Calculated properties

Calculations on K2NaAlH6 (Fm-3m) with HSE06+D3 yield a total spin moment per formula unit of 0.00 μB.

Calculations on CaTi4(PO4)6 (R-3) with HSE06 yield a total spin moment per formula unit of 0.00 μB.

Calculations on Bi₂InSe₄I (P3m1) with r2SCAN+rVV10 yield a total spin moment per formula unit of 0.00 μB.

With GGA-PBEsol, we obtain for HfTiRhAg₃ (P4mm) a total spin moment per formula unit of 0.46 μB.

Calculations on NdPt₂Si₂ (I4/mmm) with PBEsol+SOC (remark: another spin order may be lower) yield a total spin moment per formula unit of 3.37 μB.

With GGA-PBE, we obtain for O3-NaTiO₂ (R3̄m) a total spin moment per formula unit of 0.00 μB.

With r²SCAN, we obtain for CoNiFeCu (Pmm2) (remark: another spin order may be lower) a total spin moment per formula unit of 5.26 μB.

Calculations on PuPd₂Si₂ (I4/mmm) with LDA (VWN) yield a total spin moment per formula unit of 0.00 μB.

Calculations on K₃Au₃As₂ (R3̄m) with r2SCAN+rVV10 yield a total spin moment per formula unit of 0.00 μB.

Calculations on Mn4AsCl5 (P2/m) with r2SCAN+U+rVV10 yield a total spin moment per formula unit of 0.00 μB.

With LDA, we obtain for β-NaFeO₂ (remark: in its own antiferromagnetic order) a total spin moment per formula unit of 0.00 μB.

With GGA-PBEsol, we obtain for SmCrO3 (Pnma) (remark: in its own antiferromagnetic order; 4f moments left out) a total spin moment per formula unit of 0.00 μB.

With r²SCAN, we obtain for Mg2CdAs2 (I41/acd) a total spin moment per formula unit of 0.00 μB.

Calculations on Li2MgGeO4 (Pmn21) with r²SCAN yield a total spin moment per formula unit of 0.00 μB.

Calculations on CuHg₂SbF₆ (P3̄1m) with r2SCAN+rVV10 yield a total spin moment per formula unit of 0.00 μB.

With rev-vdW-DF2, we obtain for ThSiTe (I4/mmm) a total spin moment per formula unit of 0.00 μB.

Calculations on Hf2MnCo3 (P63/mmc) with r²SCAN yield a total spin moment per formula unit of 4.99 μB.

Calculations on AlHF₂ (C2/c) with r²SCAN yield a total spin moment per formula unit of 0.00 μB.

Calculations on BaSrCoF6 (Aea2) with r²SCAN (remark: another spin order may be lower) yield a total spin moment per formula unit of 3.00 μB.

Calculations on LuRu3B2 (P6/mmm) with r²SCAN yield a total spin moment per formula unit of 0.00 μB.

With r²SCAN, we obtain for RbTlS (P6₃/mmc) a total spin moment per formula unit of 0.00 μB.

With r²SCAN, we obtain for Li₂MnF₆ (P4₂/mnm) a total spin moment per formula unit of 3.00 μB.

With r²SCAN, we obtain for AcSbTe (I4/mmm) a total spin moment per formula unit of 0.00 μB.

With optB86b-vdW, we obtain for C14 TiCr₂ a total spin moment per formula unit of 0.00 μB.